Calculated properties

HfSb2 (space group Pnma) / DFT-r2SCAN / unit-cell volume 285.9 Å³ / number of formula units Z 4
SrEu2AsCl3 (space group P4/mmm) / r²SCAN+rVV10 / unit cell volume (7 atoms) 212.5 Å³ / volume per atom 30.35 Å³
CsPb2F5 (space group I4/mmm) / DFT-PBEsol / volume of the conventional unit cell 309.9 Å³ / number of formula units Z 2
N (space group C2/c) / r²SCAN+D3(BJ) / volume of the unit cell (8 atoms) 157.2 Å³ / volume per atom 19.64 Å³
W3ReS4Se4 (space group P3m1) / PBE+D3(BJ) / unit cell volume (12 atoms) 220.9 Å³ / volume per atom 18.41 Å³
KNi2S2 (space group I4/mmm) / DFT-PBE / unit cell volume (10 atoms) 184.8 Å³
VSi4 (space group Im-3m) / mBEEF / cell volume (10 atoms) 154.1 Å³
K3NaCaAs2 (space group P-4m2) / DFT-r2SCAN / unit-cell volume 204.7 Å³ / number of formula units Z 1
KEuPSe4 (space group P21/m) / DFT (LDA) / volume of the conventional unit cell 368.6 Å³ / number of atoms in the cell 14 / volume per atom 26.33 Å³
Nb2Ni3Zn (space group Fmmm) / DFT-r2SCAN / volume of the unit cell 634.1 Å³ / number of formula units Z 8
SbO2F (space group C2/c) / r²SCAN+rVV10 / unit cell volume (Z = 4) 196.3 Å³
Ti3Rh6SnPb2 (space group Immm) / MACE-MPA-0 (machine-learned potential) / volume of the conventional unit cell (24 atoms) 390.4 Å³
CuAu2GeP2 (space group P-1) / r²SCAN+rVV10 / conventional cell volume (72 atoms) 1270 Å³
RbLiWO4 (space group Cc) / DFT-r2SCAN / cell volume V (28 atoms) 531.4 Å³ / volume per atom 18.98 Å³
ordered Hf0.5Zr0.5RhCuIn (space group P-4m2) / DFT-r2SCAN / unit-cell volume (8 atoms) 133.1 Å³ / volume per atom 16.64 Å³
ordered In0.875Ga0.125P0.25As0.75 (space group Pmm2) / GAM / unit-cell volume (16 atoms) 463.5 Å³
lead hafnium oxide (PbHfO3) (space group R3m) / DFT-PBE / conventional cell volume (hexagonal axes, Z = 3) 219.1 Å³
Rb2LiSb (space group F-43m) / MACE-MPA-0+D3(BJ) (machine-learned potential) / cell volume V 505.5 Å³ / number of atoms in the cell 16
Ga7N3Sb3As (space group P1) / DFT-PBEsol / cell volume (14 atoms) 262.3 Å³
TlTaTeO6 (space group P312) / DFT-r2SCAN / unit cell volume (9 atoms) 150.7 Å³ / volume per atom 16.74 Å³
tribarium tungstate (Ba3WO6) (space group Fm-3m) / PET-MAD-S 1.6 (machine-learned potential) / volume of the unit cell 693.1 Å³ / number of formula units Z 4
Al3AsSb2 (space group I-4m2) / PET-OMAD-S (machine-learned potential) / unit cell volume 323.3 Å³ / number of atoms in the cell 12
NdNiSb2 (space group P4/nmm) / DFT-PBEsol / unit-cell volume 178.9 Å³ / number of atoms in the cell 8
Ta3NbS10 (space group Pm) / DFT (LDA) / conventional cell volume 328.3 Å³ / number of formula units Z 1 / volume per atom 23.45 Å³